Computed values

We ran r²SCAN+rVV10 on ScHBr in R-3m, #166 and found that its cell volume V (hexagonal axes) is 307.1 Å³, its number of atoms in the cell is 18 and its volume per atom is 17.06 Å³. We ran r2SCAN on the Cr-Pt compound Cr6Pt in C2/m, #12 and found that its cell volume V is 191.2 Å³, its number of atoms in the cell is 14 and its volume per atom is 13.66 Å³.